{"formula": "intermetallic Zr3Ni2Ru", "sg": "P4/mmm, no. 123", "xc": "r2SCAN meta-GGA", "interband ε2 (3 eV)": 16, "interband ε2 (5 eV)": 12}
{"formula": "YZrRhIr", "sg": "P4mm", "xc": "r2SCAN meta-GGA", "interband ε2 (0.5 eV)": 55, "interband ε2 (0.75 eV)": 31, "interband ε2 (1 eV)": 25, "interband ε2 (1.25 eV)": 21, "interband ε2 (1.5 eV)": 18, "interband ε2 (2 eV)": 13}
{"formula": "Ni5PdSbTe2", "sg": "I4mm", "xc": "r2SCAN meta-GGA", "interband ε2 (3 eV)": 7.2, "interband ε2 (5 eV)": 7.3}
{"formula": "Ge5Se4S", "sg": "C2/m", "xc": "r2SCAN meta-GGA", "interband ε2 (3 eV)": 22, "interband ε2 (5 eV)": 3.6}
{"formula": "intermetallic MgPtIn4", "sg": "Cmcm, no. 63", "xc": "r2SCAN meta-GGA", "interband ε2 (3 eV)": 11, "interband ε2 (5 eV)": 4.3}
{"formula": "intermetallic Ba3Pt4Sn4", "sg": "Immm, no. 71", "xc": "r2SCAN meta-GGA", "interband ε2 (3 eV)": 6.7, "interband ε2 (5 eV)": 5.5}
{"formula": "intermetallic Ba3Ag4In4", "sg": "Immm, no. 71", "xc": "r2SCAN meta-GGA", "interband ε2 (3 eV)": 4.7, "interband ε2 (5 eV)": 4.4}
{"formula": "ScTaP", "sg": "Pnma", "xc": "r2SCAN meta-GGA", "interband ε2 (0.5 eV)": 23, "interband ε2 (0.75 eV)": 30, "interband ε2 (1 eV)": 26, "interband ε2 (1.25 eV)": 24, "interband ε2 (1.5 eV)": 22, "interband ε2 (2 eV)": 22}
{"formula": "strontium indium arsenide (SrInAs)", "sg": "Pnma, no. 62", "xc": "r²SCAN+rVV10", "interband ε2 (3 eV)": 15, "interband ε2 (5 eV)": 6.8}
{"formula": "Mg3Ag4In2Ga2", "sg": "P-3m1", "xc": "r2SCAN meta-GGA", "interband ε2 (3 eV)": 10, "interband ε2 (5 eV)": 1.9}
{"formula": "intermetallic V4Cr3Ir", "sg": "P4/mmm, no. 123", "xc": "r2SCAN meta-GGA", "interband ε2 (0.5 eV)": 63, "interband ε2 (0.75 eV)": 38, "interband ε2 (1 eV)": 32, "interband ε2 (1.25 eV)": 25, "interband ε2 (1.5 eV)": 28, "interband ε2 (2 eV)": 32}
{"formula": "CaPd2Ga3", "sg": "P6/mmm", "xc": "r2SCAN meta-GGA", "interband ε2 (3 eV)": 9.4, "interband ε2 (5 eV)": 7.8}
{"formula": "platinum zinc germanide (PtZnGe)", "sg": "F-43m, no. 216", "xc": "r2SCAN meta-GGA", "interband ε2 (3 eV)": 6.3, "interband ε2 (5 eV)": 4.3}
{"formula": "intermetallic Pd2Cu3Zn", "sg": "C2/m, no. 12", "xc": "r2SCAN meta-GGA", "interband ε2 (3 eV)": 9.1, "interband ε2 (5 eV)": 6.2}
{"formula": "Ba4Ge5Si2", "sg": "P2/m, no. 10", "xc": "r2SCAN meta-GGA", "interband ε2 (3 eV)": 11, "interband ε2 (5 eV)": 7.5}
{"formula": "intermetallic CaCu4Al8", "sg": "I4/mmm, no. 139", "xc": "r2SCAN meta-GGA", "interband ε2 (3 eV)": 19, "interband ε2 (5 eV)": 5.6}
{"formula": "niobium molybdenum silicide (Nb6Mo5Si)", "sg": "Immm, no. 71", "xc": "r2SCAN meta-GGA", "interband ε2 (3 eV)": 23, "interband ε2 (5 eV)": 16}
{"formula": "nickel ruthenium phosphide (NiRu3P4)", "sg": "Pm, no. 6", "xc": "r2SCAN meta-GGA", "interband ε2 (0.5 eV)": 24, "interband ε2 (0.75 eV)": 20, "interband ε2 (1 eV)": 20, "interband ε2 (1.25 eV)": 24, "interband ε2 (1.5 eV)": 21, "interband ε2 (2 eV)": 18}
{"formula": "Cu2Ag8In", "sg": "C2/m", "xc": "r2SCAN meta-GGA", "interband ε2 (3 eV)": 5.4, "interband ε2 (5 eV)": 3.6}
{"formula": "VFe6Rh", "sg": "P4/mmm", "xc": "r2SCAN meta-GGA", "interband ε2 (3 eV)": 21, "interband ε2 (5 eV)": 7.3}
{"formula": "ordered Sr0.25Ca0.75Pt2", "sg": "R3m, no. 160", "xc": "r2SCAN meta-GGA", "interband ε2 (3 eV)": 11, "interband ε2 (5 eV)": 5.4}
{"formula": "LaAl2", "sg": "Imma", "xc": "r2SCAN meta-GGA", "interband ε2 (0.5 eV)": 42, "interband ε2 (0.75 eV)": 38, "interband ε2 (1 eV)": 33, "interband ε2 (1.25 eV)": 31, "interband ε2 (1.5 eV)": 30, "interband ε2 (2 eV)": 27}
{"formula": "YbGa2H2", "sg": "P-3m1", "xc": "r2SCAN meta-GGA", "interband ε2 (0.5 eV)": 23, "interband ε2 (0.75 eV)": 20, "interband ε2 (1 eV)": 17, "interband ε2 (1.25 eV)": 11, "interband ε2 (1.5 eV)": 10, "interband ε2 (2 eV)": 14}
{"formula": "intermetallic Sr2Ga5Sn", "sg": "Cmcm, no. 63", "xc": "r2SCAN meta-GGA", "interband ε2 (0.5 eV)": 43, "interband ε2 (0.75 eV)": 31, "interband ε2 (1 eV)": 26, "interband ε2 (1.25 eV)": 29, "interband ε2 (1.5 eV)": 29, "interband ε2 (2 eV)": 26}